Calculated properties

## Pb2ZnFeO6 in R3
r2SCAN+U results
total spin moment per formula unit: 0.00 μB

## zinc cyanamide (ZnCN₂) in P3₁21, trigonal
r2SCAN+rVV10 results
total spin moment per formula unit: 0.00 μB

## VO(SO4) in P4/n
PBE results
total spin moment per formula unit: 1.00 μB

## CaMgCoGa₂ in P4/mmm, tetragonal
r2SCAN results
remark: another spin order may be lower
total spin moment per formula unit: 1.13 μB

## LaYV₂O₆ in Pmn2₁, orthorhombic
PBE results
remark: another spin order may be lower
total spin moment per formula unit: 4.0 μB

## Sc₃NiO₆ in Cmc2₁, orthorhombic
PBE+U results
remark: another spin order may be lower
total spin moment per formula unit: 3.0 μB

## Nb₃V₃O₈ in P2₁/m, monoclinic
r2SCANh results
total spin moment per formula unit: 0.00 μB

## delafossite silver indium oxide
HSE06 results
total spin moment per formula unit: 0.00 μB

## MnFeCo6Ga4 in I4/mmm
TM results
remark: another spin order may be lower
total spin moment per formula unit: 9.67 μB

## MnNi₄Ga₃ in R3̄m, rhombohedral
r2SCAN results
total spin moment per formula unit: 4.60 μB

## BiCuS in Pnma, orthorhombic
r2SCAN results
total spin moment per formula unit: 0.00 μB

## Y₇Pt₃ in P6₃mc, hexagonal
r2SCAN results
total spin moment per formula unit: 2.51 μB

## HfTaV in P3m1
PBEsol results
total spin moment per formula unit: 0.42 μB

## Hf₂ZrAl in I4/mmm, tetragonal
r2SCAN results
total spin moment per formula unit: 0.00 μB

## Fe₂Co₄PbSi in R3̄m, rhombohedral
PBEsol results
remark: another spin order may be lower
total spin moment per formula unit: 9.41 μB

## Gd2MgGe2 in P4/mbm
PBE results
total spin moment per formula unit: 0.00 μB

## Nb₆Fe₈Zn₁₅ in Fm3̄m, cubic
PBE results
remark: another spin order may be lower
total spin moment per formula unit: 9.77 μB

## SrZnSi in P63/mmc
r2SCAN+rVV10 results
total spin moment per formula unit: 0.00 μB

## BiCu₁₆Zn₈Si₇Te₃₁I in Cm, monoclinic
HSEsol results
total spin moment per formula unit: 0.00 μB

## C₁₉N in P1̄, triclinic
r2SCAN+rVV10 results
total spin moment per formula unit: 0.00 μB

## Ga₇AlO₁₂ in P1̄, triclinic
HSE06 results
total spin moment per formula unit: 0.00 μB

## Mn₃B₄ in Immm, orthorhombic
PBEsol results
total spin moment per formula unit: 4.57 μB

## Mn₃Fe₂Cl₁₂ in R3̄, rhombohedral
r2SCAN+rVV10 results
total spin moment per formula unit: 5.00 μB

## Bi₇Te₁₀I in P3m1, trigonal
r2SCAN+rVV10 results
total spin moment per formula unit: 0.00 μB